First-principles data

Calculations on ScUCo3Ge (P63mc) with SevenNet-0 (machine-learned potential) yield a cell volume V of 175.4 Å³ and a number of formula units Z of 2.
With revPBE, we obtain for alpha-Ta2C a cell volume V (Z = 1) of 42.21 Å³.
With hybrid DFT (HSE06), we obtain for SrScAgSe3 (Cmcm) a cell volume V of 578.9 Å³ and a number of atoms in the cell of 24.
Calculations on Ti3Ag (Pm-3m, No. 221) with MACE-MPA-0 (machine-learned potential) yield a cell volume V of 68.46 Å³ and a number of atoms in the cell of 4.
Calculations on ZnHg3Te4 (P-43m, No. 215) with DFT-PBEsol yield a cell volume V of 261.6 Å³, a number of atoms in the cell of 8 and a volume per atom of 32.70 Å³.
Calculations on SrAl2Ge2 (Fmmm, No. 69) with SOGGA11 yield a cell volume V (20 atoms) of 476.3 Å³.
With rSCAN, we obtain for NiAl2 (Fm-3m, No. 225) a cell volume V (Z = 4) of 178.2 Å³.
With r²SCAN+rVV10, we obtain for Ba2PH (R-3m, No. 166) a cell volume V (hexagonal axes) of 361.7 Å³ and a number of formula units Z of 3.
Calculations on KTlGe2H6 (Pm, No. 6) with r²SCAN+rVV10 yield a cell volume V of 162.8 Å³ and a number of atoms in the cell of 10.
With EAM (force field), we obtain for WMoAl10 (P312, No. 149) a cell volume V of 203.8 Å³, a number of atoms in the cell of 12 and a volume per atom of 16.98 Å³.
Calculations on ZrSiGeO6 (P2, No. 3) with DFT-PBEsol yield a cell volume V of 164.2 Å³ and a number of formula units Z of 1.
With hybrid DFT (HSE06), we obtain for Mg3CdS3Se (Cm, No. 8) a cell volume V of 387.9 Å³ and a number of formula units Z of 2.
With DFT (r2SCAN), we obtain for Ca2InGaF8 (P2/m, No. 10) a cell volume V of 184.8 Å³, a number of formula units Z of 1 and a volume per atom of 15.40 Å³.
Calculations on InAl4Sb4As (I-4) with hybrid DFT (HSE06) yield a cell volume V of 577.2 Å³ and a number of atoms in the cell of 20.
Calculations on NaIrS2 (P63/mmc, No. 194) with DFT (r2SCAN) yield a cell volume V of 145.8 Å³, a number of atoms in the cell of 8 and a volume per atom of 18.23 Å³.
Calculations on Cs2TiS4 (Cmcm, No. 63) with r²SCAN+rVV10 yield a cell volume V (28 atoms) of 804.2 Å³.
With DFT (r2SCAN), we obtain for Pu3Al (Pm-3m, No. 221) a cell volume V (Z = 1) of 100.2 Å³.
Calculations on Ca2ScRuO6 (C2/m, No. 12) with hybrid DFT (HSE06) yield a cell volume V (20 atoms) of 238.2 Å³.
With r²SCAN+rVV10, we obtain for barite-type BaSeO4 a cell volume V of 371.3 Å³ and a number of atoms in the cell of 24.
With HSE06+D3(BJ), we obtain for ZrTi4Se10 (P-3m1, No. 164) a cell volume V (15 atoms) of 313.4 Å³.
Calculations on PdTl2Cl6 (Fm-3m, No. 225) with optB88-vdW yield a cell volume V (Z = 4) of 939.9 Å³ and a volume per atom of 26.11 Å³.
Calculations on BaNiO2 (Cmcm) with rigid-ion Morse (force field) (remark: doubtful: it relaxed to a cell whose proportions differ from the given one's by over 8%) yield a cell volume V (Z = 4) of 275.1 Å³.
With DFT (r2SCAN), we obtain for Nb2Cr4C3 (P-3m1, No. 164) a cell volume V of 103.5 Å³, a number of formula units Z of 1 and a volume per atom of 11.50 Å³.
Calculations on CsSnBr3 (P4/mbm, No. 127) with DFT (r2SCAN) yield a cell volume V (10 atoms) of 392.8 Å³.
Calculations on ThCr2Ge2 (I4/mmm, No. 139) with MACE-MPA-0 (machine-learned potential) yield a cell volume V (10 atoms) of 183.5 Å³ and a volume per atom of 18.35 Å³.
Calculations on KNaTiF6 (F-43m, No. 216) with PET-MAD-S 1.6 (machine-learned potential) yield a cell volume V of 554.7 Å³, a number of formula units Z of 4 and a volume per atom of 15.41 Å³.
Calculations on AgMnSi (P4/nmm, No. 129) with DFT (r2SCAN) yield a cell volume V (6 atoms) of 90.42 Å³.
Calculations on TaV2C (P63/mmc, No. 194) with MACE-MPA-0 (machine-learned potential) yield a cell volume V (Z = 2) of 102.5 Å³.
With B1WC, we obtain for InGa3P4 (Pmm2, No. 25) a cell volume V of 168.5 Å³, a number of formula units Z of 1 and a volume per atom of 21.06 Å³.
With DFT (r2SCAN), we obtain for La3CF5 (C2/c, No. 15) a cell volume V of 1238 Å³ and a number of formula units Z of 8.
With r²SCAN+U, we obtain for TiF3 (I41, No. 80) a cell volume V (Z = 8) of 704.0 Å³.
With DFT (r2SCAN), we obtain for ZnHgSTe (Pmm2) a cell volume V of 214.7 Å³ and a number of atoms in the cell of 8.